DFT results

r²SCAN+rVV10 gives CoPt3O8 (R-3m) a phonon entropy at 50 K of 14 J/(mol K), a phonon entropy at 100 K of 44 J/(mol K), a phonon entropy at 200 K of 113 J/(mol K), a phonon entropy at 298 K of 184 J/(mol K), a phonon entropy at 600 K of 354 J/(mol K) and a phonon entropy at 1000 K of 498 J/(mol K).

r²SCAN+rVV10 gives SrNiC (P4/nmm) an E above hull of 248 meV/atom, an E_coh per atom of 4.76 eV/atom, a N(E_F) of 0.45 per eV per atom, a band value of the electronic specific heat coefficient of 3.18 mJ/(mol K²) and a crystallographic density D_x of 4.97 g/cc.

r2SCAN predicts that ordered Hf0.5Zr0.5Ga (I-4m2) has an E above hull of 0.0 meV/atom, an E_coh per atom of 5.10 eV/atom, a N(E_F) of 0.43 per eV per atom, a band value of the electronic specific heat coefficient of 2.04 mJ/(mol K²), a crystallographic density D_x of 9.03 g/cc and a ΔE_f with SOC of -0.664 eV/atom.

r2SCAN predicts that Heusler Co2FeGa has an E above hull of 0.0 meV/atom, an E_coh per atom of 4.49 eV/atom, a N(E_F) of 0.34 per eV per atom, a band value of the electronic specific heat coefficient of 3.24 mJ/(mol K²) and a crystallographic density D_x of 8.86 g/cc.